First-principles data

- CaAu6Al (P4/mmm): r²SCAN DOS at the Fermi level (SOC included) 0.40 per eV per atom
- bilayer ruthenate Ca3Ru2O7: PBEsol+U largest squared electromechanical coupling factor for thickness-shear vibration 0.5 %, maximum e_31,f 0.41 C m⁻², energy-harvesting figure of merit FOM_max 0.9 GPa
- ZrCoRuAl (F-43m, #216): r²SCAN bulk modulus K 166 GPa
- Fr3VOF5 (I4mm, #107): r2SCAN+U electron effective mass m_n* (density of states) 4.2 mₑ, effective density of states at the conduction band edge at 300 K 2.2e+20 cm^-3, splitting between the lowest CB and the next like-spin CB 0.02 eV, exchange splitting between the conduction band minima of the two spin channels 0.74 eV, hole DOS effective mass 21 mₑ, VB effective density of states at 300 K 2.5e+21 cm^-3
- Ba2ZnBiP (P21/m): r2SCAN+rVV10 effective mass of electrons 0.58 mₑ
- HoNiAl2 (Cmcm, #63): r²SCAN hyperbolic bandwidth 0.00 eV, average interband dielectric loss factor ε″ over the 800–2500 nm band 27
- PbHgSTe (Pmm2, #25): PET-OMAD-S (machine-learned potential) lowest optical phonon frequency at Γ (imaginary shown as negative) -29.08 1/cm
- rock-salt SrO (Fm-3m), Ba on Sr's site: r2SCAN with HSE06 band edges emission FWHM at 300 K for electron capture in charge state +1 0.47 eV
- Y6IrI10 (P-1): r2SCAN+rVV10 B/G 1.51, speed of sound (longitudinal) 2.77 km s⁻¹, transverse elastic wave velocity v_t 1.64 km s⁻¹, mean sound speed 1.82 km s⁻¹, Debye temp. 163 K, minimum lattice thermal conductivity κ_min 0.30 W m⁻¹ K⁻¹
- SrAl4O7 (C2/c, #15), +1% uniaxial strain along [010]: GGA-PBEsol static k value 8.5
- Ti2Mn3Al (P4/mmm, #123): r²SCAN closest Ti–Mn contact distance 2.64 Å, closest Mn–Al contact distance 2.67 Å
- Bi(01-12) grown on monoclinic BiVO4(11-1): r2SCAN+rVV10 (remark: this method failed a lab check: work of separation) work of separation 0.40 J m⁻²
- PdSeO4 (C2/c, #15), point defect N_O, site 8f at 0.02 0.23 0.08: r2SCAN with HSE06 band edges number of unpaired electrons (q = +1) 0.00, number of unpaired electrons (q = 0) 1, number of unpaired electrons (q = -1) 0.00
- K2La2PaSe6 (C2/m, #12): r2SCAN+rVV10 shifted to the HSE06 gap n_∞ 2.17, high-frequency dielectric constant ε_∞ 4.70, index of refraction at 589 nm 2.34, double refraction at long wavelengths 0.182, birefringence at 589 nm 0.314, E_onset (direct absorption, α = 1/μm) 2.19 eV
- BaHI (P4/nmm), electrons: r2SCAN with spin–orbit coupling peak thermoelectric power factor per relaxation time at 300 K 3.1 ×10¹⁰ W/(m K² s), peak thermoelectric power factor per relaxation time at 600 K 8.8 ×10¹⁰ W/(m K² s), peak thermoelectric power factor per relaxation time at 900 K 17 ×10¹⁰ W/(m K² s)
- interface between crystalline MoVN2 and a-ZrO2: r2SCAN with HSE06 band edges (remark: a learned potential made the glass; doubtful) p-type SBH 4.144 eV
- LiTl2RuCl6 (P-3m1, #164): HSE largest magnitude of the magnetisation integrated over one Ru-centred atomic sphere 0.75 μ_B
- NiInZrTe3 (P21/m): r2SCAN+rVV10 PDOS(E_F) of nickel 3d orbitals per eV per atom of Ni 0.89, PDOS(E_F) of indium 5s orbitals per eV per atom of In 0.13, PDOS(E_F) of indium 5p orbitals per eV per atom of In 0.051, PDOS(E_F) of zirconium 4d orbitals per eV per atom of Zr 0.50, PDOS(E_F) of tellurium 5s orbitals per eV per atom of Te 0.008, PDOS(E_F) of tellurium 5p orbitals per eV per atom of Te 0.30
- Pt5AuSi (P4/mmm, #123): r²SCAN absorptive part of the interband relative permittivity at 0.5 eV 69, absorptive part of the interband relative permittivity at 0.75 eV 38, absorptive part of the interband relative permittivity at 1 eV 27, absorptive part of the interband relative permittivity at 1.25 eV 23, absorptive part of the interband relative permittivity at 1.5 eV 23, absorptive part of the interband relative permittivity at 2 eV 19
- HfZr12In3 (P4/mmm): r²SCAN shear modulus G 49.2 GPa, Young's modulus (Y) 126 GPa, Poisson ratio (ν) 0.28, theoretical density 7.43 g/cm3, bulk modulus under hydrostatic loading 97.9 GPa, A^U 1.0
- BaP3 (C2/m, #12): r2SCAN+rVV10 heat of formation -0.82 eV/atom
- La4MnOSe6 (P63mc): r²SCAN shear modulus G 29.0 GPa, Young's modulus (Y) 76.1 GPa, Poisson ratio (ν) 0.31, theoretical density 6.16 g/cm3, bulk modulus under hydrostatic loading 67.4 GPa, A^U 0.08
- Y6Co2Zn (Immm), Ta substituting for Y (13-fold site), 1 in 24: optB88-vdW DOS within ~0.4 eV of E_F 1.000 states/eV per atom
- SnSbTe4 (C2/m, #12): r2SCAN+rVV10 exfoliation energy normalised by in-plane area 19.7 meV Å⁻², E_exf per atom 102 meV/atom, rigid-layer exfoliation energy 27.8 meV Å⁻², monolayer DOS at E_F 0.40 per eV per atom, monolayer work function 5.20 eV
- SrLa2F8 (Cm), holes: r2SCAN with spin–orbit coupling peak thermoelectric power factor per relaxation time at 300 K 12 ×10¹⁰ W/(m K² s), peak thermoelectric power factor per relaxation time at 600 K 15 ×10¹⁰ W/(m K² s), peak thermoelectric power factor per relaxation time at 900 K 14 ×10¹⁰ W/(m K² s)
- V5Mo4Cr2 (P-1, #2): r²SCAN avg. Bader vol. (V) 12.0 Å^3, avg. Bader vol. (Mo) 16.8 Å^3, avg. Bader vol. (Cr) 13.3 Å^3
- LiFeF6 (R-3, #148): GGA-PBEsol c44 4.73 GPa, highest spin moment of any atom 2.324 μ_B, v_L (polycrystal) 2.411 km s⁻¹, polycrystalline shear wave velocity 1.345 km s⁻¹, Θ_D (elastic) 187.5 K
- Ra2PO2N2H (Pnma), (001) surface: r2SCAN+rVV10 surface semilocal ionization energy 2.78 eV, CBM depth below vacuum (semi-local functional) -0.82 eV
- amorphous Zr84Ti16 oxide: r2SCAN+rVV10 (remark: a learned potential made the glass) ⟨Z*⟩ of O -2.60 e, ⟨Z*⟩ of Ti 4.95 e, ⟨Z*⟩ of Zr 5.24 e
- Mg3Cu8Ag (P3m1, #156): r²SCAN absorptive part of the interband relative permittivity at 3 eV 6.3, absorptive part of the interband relative permittivity at 5 eV 3.7
- SnCl2F (I4/mmm): HSE computed band-gap energy 2.27 eV
- SrCa11 (P4/mmm, #123), neutral point defect V_Ca (site 3 of 5), 24-atom cell: GGA-PBEsol DOS within ~0.4 eV of E_F 1.248 states/eV per atom